Calculated properties

Q: What does GGA-PBEsol give for CaSc₂O₄ [Pnma, No. 62] (+4.5% strain along the [010] axis, no transverse cell relaxation)?
A: The electron band mass is 1.00 m₀.

Task: estimate the r²SCAN result for alpha-HC(NH₂)₂SnI₃ [Amm2, No. 38].
Answer: electron band mass 0.26 m₀

Q: What does rev-vdW-DF2 give for CH₄N₂Se [P4/nmm, No. 129]?
A: The electron band mass is 0.80 m₀.

Q: What does r²SCAN give for RbK₂GdF₆ [C2/m, No. 12]?
A: The electron band mass is 0.60 m₀.

Q: What does r2SCAN+rVV10 give for C₁₈H₃₆B₂₀Cu₂ [P-1, No. 2]?
A: The electron band mass is 4.80 m₀.

Q: What does r2SCAN+U+rVV10 give for CsCo₂SbBr₈ [R-3, No. 148]?
A: The electron band mass is 10.00 m₀.

Q: What does GGA-PBEsol give for ordered Mg₀.₆Hg₀.₄Se [I-4m2, No. 119] (+0.75% equibiaxial strain in (001))?
A: The electron band mass is 0.09 m₀.

Task: estimate the r2SCAN+rVV10 result for KC2N2I [C2/m].
Answer: electron band mass 1.00 m₀

Q: What does r2SCAN+rVV10 give for RhAsCl2 [P3m1]?
A: The electron band mass is 0.67 m₀.

Q: What does GGA-PBEsol give for HgAlSeBr [Cm, No. 8]?
A: The electron band mass is 0.22 m₀.

Task: estimate the r2SCAN+rVV10 result for BaAg2Cl8 [I422].
Answer: electron band mass 0.98 m₀

Task: estimate the r2SCAN+rVV10 result for Rb₃Tm₂PuS₆ [C2/m, No. 12].
Answer: electron band mass 16.00 m₀

Q: What does r2SCAN+rVV10 give for Ba₃VBS₇ [Pnma, No. 62]?
A: The electron band mass is 3.40 m₀.

Q: What does r2SCAN+rVV10 give for Fr₂KYbCl₆ [Fm-3m, No. 225]?
A: The electron band mass is 33.00 m₀.

Q: What does r²SCAN give for K₂LiIrH₆ [P-3m1, No. 164]?
A: The electron band mass is 0.85 m₀.

Q: What does r²SCAN give for AgRhF₄ [P2₁/c, No. 14]?
A: The electron band mass is 3.90 m₀.

Q: What does r²SCAN give for LiAg₂MoO₃F₃ [R3, No. 146]?
A: The electron band mass is 2.23 m₀.

Q: What does r²SCAN give for SnGeSi₄ [Cm, No. 8] (remark: doubtful)?
A: The electron band mass is 0.26 m₀.

Task: estimate the GGA-PBEsol result for ordered Lu₂Sn₁.₅Ge₀.₅O₇ [R-3m, No. 166].
Answer: electron band mass 0.31 m₀

Task: estimate the r2SCAN+rVV10 result for Ba₂AuP [Fm-3m, No. 225].
Answer: electron band mass 0.18 m₀

Task: estimate the r²SCAN result for Ba₃Bi₂PuO₉ [P-3m1, No. 164].
Answer: electron band mass 18.00 m₀

Task: estimate the r2SCAN+U result for TlUGeO5 [C2/c].
Answer: electron band mass 3.40 m₀

Task: estimate the BLYP result for NaLiS2 [I-4m2].
Answer: electron band mass 0.58 m₀

Q: What does r2SCAN+rVV10 give for NbI5 [P-1]?
A: The electron band mass is 2.70 m₀.

Q: What does r2SCAN+D3(BJ) give for C₁₀H₁₂N₂Se₄ [P-1, No. 2]?
A: The electron band mass is 1.82 m₀.

Q: What does r²SCAN give for SrYGa [Pnma, No. 62]?
A: The electron band mass is 0.32 m₀.

Task: estimate the r2SCAN+D3(BJ) result for WSe₂ [P-6m2, No. 187].
Answer: electron band mass 0.58 m₀

Task: estimate the r²SCAN result for Cd5OS4 [I-4m2].
Answer: electron band mass 0.16 m₀

Q: What does r2SCAN+U give for FeMoSbO6 [P42nm]?
A: The electron band mass is 6.30 m₀.

Task: estimate the r²SCAN result for MgHg2Be2Te5 [R3m].
Answer: electron band mass 0.11 m₀

Q: What does r2SCAN+U give for CaMn3(P2O7)2 [P21/c]?
A: The electron band mass is 0.52 m₀.

Q: What does r²SCAN give for spinel ZnSc₂O₄?
A: The electron band mass is 0.50 m₀.